We ran r2SCAN meta-GGA on the (N<sub>O</sub> + Ga<sub>Si</sub>) complex in alpha-quartz SiO<sub>2</sub> and found that its metastable transition level above valence band (+2/+1) is 0.03 eV. We ran HSE06 hybrid DFT on the (Va<sub>O</sub> + Ca<sub>Zr</sub>) complex in monoclinic ZrO<sub>2</sub> (remark: the host may rearrange around Ca_Zr–v_O(+2); a lower state of Ca_Zr–v_O(+2) may be missing) and found that its metastable transition level above valence band (+2/+1) is 1.34 eV and its metastable transition level below conduction band (+2/+1) is 3.87 eV.